Computed values

According to r2SCAN+rVV10, Mg2Si2PSb2As (C2) has a hole mass (harmonic mean over directions) of 0.236 m_e and an energy of mixing from Mg2Si2PAs3 and Mg2Si2PSb3 in the C2 structure of 23.93 meV/atom.

According to r2SCAN, tetragonal ordered Zr0.75Ti0.25O2 (I-42m) (biaxially strained by -0.8% in the (001) plane) has a hole mass (harmonic mean over directions) of 1.641 m_e.

According to PBEsol, orthorhombic Ga2AlP2As (Imm2) has a hole mass (harmonic mean over directions) of 0.242 m_e, a shear modulus (Hill average) of 47.44 GPa, a Young's modulus (Hill average) of 119.0 GPa, a Poisson's ratio (Hill average) of 0.254 and a Vickers hardness (empirical estimate) of 7.164 GPa.

At the PBEsol level, wollastonite-type CaGeO3 (biaxially strained by +2.4% in the (001) plane) (remark: doubtful) shows a hole mass (harmonic mean over directions) of 5.481 m_e.

According to revTPSS, cubic AgCdIrH6 (F-43m) has a hole mass (harmonic mean over directions) of 1.121 m_e.

At the r2SCAN level, monoclinic Cu2CdSiSeTe3 (Cm) shows a hole mass (harmonic mean over directions) of 0.216 m_e.

At the PBEsol level, triclinic Ba4Bi3SbO10 (P1) shows a hole mass (harmonic mean over directions) of 1.644 m_e, a shear modulus (Hill average) of 24.35 GPa, a Young's modulus (Hill average) of 62.75 GPa, a highest zone-centre vibration of the computed cell of 622.7 cm⁻¹, an energy of mixing from Ba2Bi2O5 and Ba2Sb2O5 in the P21/c structure of -4.771 meV/atom and a Poisson's ratio (Hill average) of 0.289.

At the PBEsol level, CsCl-type CaSe shows a hole mass (harmonic mean over directions) of 0.287 m_e.

According to r2SCAN+D4, cubic LaInF6 (Fm-3m) has a hole mass (harmonic mean over directions) of 1.368 m_e.

According to vdW-DF3-opt1, rhombohedral SrTeSO6 (R3) (remark: doubtful) has a hole mass (harmonic mean over directions) of 3.759 m_e.

According to TASK, zinc-blende BeSe (F-43m) has a hole mass (harmonic mean over directions) of 0.380 m_e.

According to r2SCAN, gamma-TeO2 (P212121) (+1% uniaxial strain along [001]) has a hole mass (harmonic mean over directions) of 3.748 m_e, a median energy of the optical transitions of 6.880 eV, an energy relative to the unstrained cell of 0.103 meV/atom and a uniaxial stress, positive in tension of 0.363 GPa.

According to TASK, trigonal HfTi2SnC4 (P3m1) (remark: doubtful) has a hole mass (harmonic mean over directions) of 0.776 m_e.

At the r2SCAN level, rhombohedral Ag2ZrCl6 (R-3) (remark: doubtful) shows a hole mass (harmonic mean over directions) of 2.186 m_e.

At the r2SCAN+D3(BJ) level, rhombohedral CaSb2S4 (R-3m) shows a hole mass (harmonic mean over directions) of 1.258 m_e.

According to r2SCAN, rhombohedral Ga2O6BrCl (R3m) has a hole mass (harmonic mean over directions) of 2.740 m_e, a shear modulus (Hill average) of 11.20 GPa, a Young's modulus (Hill average) of 27.94 GPa, an elastic constant C11 of 46.69 GPa and an elastic constant C12 of 20.14 GPa.

At the r2SCAN level, rhombohedral MgCd2Zn4Te7 (R3m) (under an applied pressure of 2 GPa) shows a hole mass (harmonic mean over directions) of 0.326 m_e.

At the HSE06 level, trigonal TiSeO (P31) (remark: doubtful) shows a hole mass (harmonic mean over directions) of 1.435 m_e.

At the PBEsol level, rhombohedral Rb3SbF6 (R3) (biaxially strained by -1% in the (0001) plane) (remark: doubtful) shows a hole mass (harmonic mean over directions) of 5.092 m_e.

At the PBEsol level, Mg2CdHgTe2Se2 (P1) shows a hole mass (harmonic mean over directions) of 0.247 m_e, a shear modulus (Hill average) of 13.57 GPa, a Young's modulus (Hill average) of 36.84 GPa, a highest zone-centre vibration of the computed cell of 285.3 cm⁻¹, an energy of mixing from Mg2CdHgTe4 and Mg2CdHgSe4 in the I-4 structure of 5.712 meV/atom and a Poisson's ratio (Hill average) of 0.358.

According to r2SCAN, K2HgSiTe4 (P4/nbm) (P-42m order with 100% unlike pairs) has a hole mass (harmonic mean over directions) of 1.159 m_e and an energy relative to the I-42m order of 18.49 meV/atom.

According to r2SCAN, monoclinic CaMg5Se6 (C2/m) has a hole mass (harmonic mean over directions) of 0.413 m_e.

According to EV93, trigonal SiC (P3m1) (uniaxially strained by -2% along [1-100]) has a hole mass (harmonic mean over directions) of 0.638 m_e and a median energy of the optical transitions of 7.653 eV. Experiment gives unstrained SiC (phase not stated) a hole mass of 1 m_e.

At the PBEsol level, monoclinic CsRbLi2SnSe4 (P2) shows a hole mass (harmonic mean over directions) of 1.143 m_e, a shear modulus (Hill average) of 8.52 GPa, a Young's modulus (Hill average) of 21.52 GPa, a Poisson's ratio (Hill average) of 0.263 and a longitudinal speed of sound in a polycrystal of 2.538 km/s.

According to r2SCAN+D3(BJ), orthorhombic PbH3Br (Cmc21) has a hole mass (harmonic mean over directions) of 1.141 m_e.

According to PBEsol, SrPb2Te3 (P-3m1) has a hole mass (harmonic mean over directions) of 0.229 m_e, a shear modulus (Hill average) of 23.59 GPa, a Young's modulus (Hill average) of 59.54 GPa, an elastic constant C11 of 71.16 GPa and an elastic constant C12 of 19.71 GPa.

According to HSE06, monoclinic Li5PO5 (C2/m) (remark: doubtful) has a hole mass (harmonic mean over directions) of 1.991 m_e.

According to PBEsol, Sr3Ca3SeTeS4 (P1) (1 + 1 superlattice) has a hole mass (harmonic mean over directions) of 0.470 m_e.

At the r2SCAN level, tetragonal Ti4Ni4In2BiSb (I-4) shows a hole mass (harmonic mean over directions) of 0.876 m_e, a highest zone-centre vibration of the computed cell of 261.4 cm⁻¹ and an energy of mixing from Ti2Ni2InSb and Ti2Ni2InBi in the I-42d structure of 0.839 meV/atom.

According to r2SCAN, trigonal Zn6SSe4Te (P3m1) has a hole mass (harmonic mean over directions) of 0.329 m_e.

At the PBEsol level, cubic Li6NO5I (F-43m) shows a hole mass (harmonic mean over directions) of 2.660 m_e, a shear modulus (Hill average) of 35.87 GPa, a Young's modulus (Hill average) of 89.50 GPa, an elastic constant C11 of 110.6 GPa and an elastic constant C12 of 33.39 GPa.

At the r2SCAN level, Ga5Al3PSb7 (Pmm2) shows a hole mass (harmonic mean over directions) of 0.124 m_e.